Simulation summary

We ran r2SCAN+rVV10 on the X1 oxyorthosilicate-type La₂SiO₅(100)/Ru(0001) interface and found that its interfacial distance is 2.13 Å.

When Pd(111) on C(001) (diamond structure) is calculated with r2SCAN+rVV10, the interfacial distance is 1.90 Å.

When the lithium niobate-type LiNbO₃(112̄0)/CuAu(101) interface is calculated with r2SCAN+rVV10, the interfacial distance is 1.95 Å.

We ran r2SCAN+rVV10 on the ZrO₂(101) (tetragonal zirconia type)/CuZn(110) interface and found that its interfacial distance is 2.27 Å.

When the calcite-type MgCO₃(101̄4)/Ru(0001) interface is calculated with r2SCAN+rVV10, the interfacial distance is 2.30 Å.

We ran r2SCAN+rVV10 on the Hf-terminated orthorhombic perovskite-type SrHfO₃(010)/CuPd(110) interface and found that its interfacial distance is 2.09 Å.

When the rutile-type MgF₂(110)/Pb(111) interface is calculated with r2SCAN+rVV10, the interfacial distance is 2.60 Å.

We ran r2SCAN+rVV10 on Mo(110) on PtSi(210) (MnP structure) and found that its interfacial distance is 2.05 Å.